First-principles data

When K$_{3}$Li$_{2}$P$_{3}$Th (C2/m) (temperature: 300) is calculated with Boltzmann equation in PET-MAD, on a structure that the potential relaxed and DFT didn't, the coherence fraction κ$_{C}$/κ$_{L}$ at 300 K (MLIP, BTE) is 28 %, the proportion of heat-carrying phonon scattering due to 4-phonon interactions at 300 K (Peierls-Boltzmann equation, machine-learning force field) is 15 % and the phonon mean free path at 50% cumulative lattice thermal conductivity at 300 K (BTE, machine-learning potential) is 11.8 nm.

We ran r2SCAN+U on CrFe$_{2}$O$_{6}$Sb (P1) and found that its calculated smallest valence-to-conduction band separation at the same k-point is 1.98 eV.

We ran r²SCAN on NbRe$_{2}$Ti (Fm$\bar{3}$m) and found that its Fermi velocity (RMS average) is 7.55 10⁵ m/s.

We ran r²SCAN on AlReTc$_{2}$Th$_{2}$ (Cmcm) and found that its heat of formation is -0.27 eV per atom.

We ran r²SCAN on copper metaphosphate (Pbam) and found that its max. atomic moment is 0.73 μB, its spontaneous magnetization is 0.00 T and its energy by which FM order is favored over the best competing order is -13 meV per magnetic atom.

Measurements on Na2S (Fm-3m) find a = 6.53 Å (fluorite, X-ray diffraction) and a density of 1.85 g/cm³ (fluorite, X-ray). We ran GGA-PBEsol on antifluorite sodium sulfide and found that its length of lattice vector a is 6.509 angstrom, its density is 1.879 g/cm3 and its mean NN distance is 2.819 angstrom.

We ran r2SCAN+rVV10 on KLi2F3 (I4/mmm) and found that its density is 2.73 g/cm3, its formation energy with respect to competing phases is 14 meV/atom and its atomization energy per atom is 4.25 eV per atom.

Experiment gives MgB2 (P6/mmm) a density of 2.55 g/cm³ (AlB2 type, theoretical density) and a cohesive energy of 323.3 kcal/mol (derived from formation enthalpy at 298 K). We ran r²SCAN on AlB2-type MgB2 (P6/mmm) and found that its density is 2.67 g/cm3, its formation energy with respect to competing phases is -34 meV/atom, its atomization energy per atom is 4.87 eV per atom and its electronic density of states at the Fermi level N(E$_{F}$) is 0.22 per eV per atom.

When cesium zirconate (Cmcm) is calculated with r2SCAN+rVV10, the magnetization M is 0.00 μB per atom.

We ran r2SCAN+rVV10 on Sr2ScO3Cl (P4/nmm) and found that its density is 4.35 g/cm3 and its atomization energy per atom is 5.96 eV per atom.

When Ca$_{3}$CdS$_{4}$ (Pm$\bar{3}$m) is calculated with r2SCAN+rVV10, the heat of formation is -2.03 eV per atom.

We ran HSE on BeBiFO$_{2}$ (P4mm) and found that its calculated smallest valence-to-conduction band separation at the same k-point is 4.43 eV.

We ran GGA-PBEsol on Ba$_{4}$Bi$_{4}$CaCd (I222) and found that its heat of formation is -0.85 eV per atom.

When Zn2H2(BF4)F (Cm) is calculated with r²SCAN, the magnetization M is 0.00 μB per atom.

We ran rev-vdW-DF2 on CNNbO$_{3}$ (P2$_{1}$/m) and found that its heat of formation is -1.66 eV per atom.

We ran GGA-PBE on RbY2F7 (Fd-3m) and found that its calculated smallest valence-to-conduction band separation at the same k-point is 6.90 eV.